| Compound | Symmetry | Method | Volume per atom [Å3/atom] |
|---|---|---|---|
| Ta₂SiCS₄ | P3̄m1 | r²SCAN+rVV10 | 17 |